r²SCAN+U run on CsRb2MnO4 (space group I-42m) finished: energy above the convex hull = 52 meV atom⁻¹, mass per unit volume = 4.08 g/cm3
DFT (r2SCAN) run on monoclinic RhPt2B (space group Cm, no. 8) finished: L* (CIELAB colour) = 82, a* = 1, b* = 5, colour coordinate C* (CIELAB) = 5